Simulation summary

At the DFT (r2SCAN) level, the Ge2Ir3La(20-21) surface in P6/mmm, No. 191 shows an electron work function of 4.07 eV. According to r2SCAN+rVV10, the CuS5Sn2Ti(021) surface in Cmc2_1, No. 36 (top layer S, then S and S) has an electron work function of 5.64 eV. At the DFT (r2SCAN) level, the (01-12) surface of CaSc3(BO3)4 in R32 (ending in O over CaBO (out of CaScB2O2) and O) shows an electron work function of 6.18 eV. According to SG4, the V8W(101) surface in I4/mmm, No. 139 (11.3 Å thin film) has an electron work function of 3.82 eV.